r2SCAN+rVV10 run on orthorhombic Rb2CuBr2Cl2(110) surface in Cmce, #64, Cl-terminated, with Br beneath finished: direction-averaged surface stress (tensile positive) = 0.1 N/m